DFT results

tetragonal ordered BeSn0.5Ge0.5P2 [I-4], (001) surface plane, terminated by half a layer of P over BeSn and, on the other side, terminated by half a layer of P over BeGe by r2SCAN meta-GGA → surface energy averaged over both terminations 1.14 J m-2, depth of empty surface states below the conduction band minimum 0.96 eV, mean surface stress (fxx + fyy)/2 (tension positive) 1.1 N/m
tetragonal CuLaSb2 [P4/nmm], (001) surface plane, terminated by 2 Sb over La and, on the other side, terminated by La over Sb by r2SCAN+rVV10 → surface energy averaged over both terminations 1.23 J m-2, mean surface stress (fxx + fyy)/2 (tension positive) -0.6 N/m